Calculated properties

- orthorhombic Ta<sub>2</sub>MgS<sub>4</sub> [Imm2], at 12 GPa: HSE06 maximum first-shell bond length around magnesium 2.499 Å, volumetric change -9.086 %
- monoclinic Pb<sub>3</sub>MgS<sub>4</sub> [C2/m], +2% biaxial strain in the (001) plane: HSE06 maximum first-shell bond length around magnesium 2.789 Å, out-of-plane strain ε<sub>⊥</sub> for the (001) orientation -1.220 %